First-principles data

compound; space group; theory; bulk modulus [GPa]
AuPd2NiSn2; P3m1; DFT (PBEsol); 151
LaCuTeS; P21/c; r2SCAN meta-GGA; 65
TePI; P3m1; DFT-LDA; 32
HfZn12; I4/mmm; r2SCAN meta-GGA; 108
CuGaCr4Te8; F-43m; r²SCAN+rVV10; 61
RbAgF2; R-3m; SevenNet-l3i5 (machine-learned potential); 15
Sr2Ir2Ge; C2/c; r2SCAN meta-GGA; 88
CaV2Ru3; P4/mmm; r2SCAN meta-GGA; 149
TbRhGe2; Immm; r2SCAN meta-GGA; 123
Zn2SiS4; I-4; r2SCAN meta-GGA; 53
La2PdPtGa4Al8; I4/mmm; PET-OMat-S (machine-learned potential); 85
B33 ZrNi; Cmcm; r²SCAN+rVV10; 151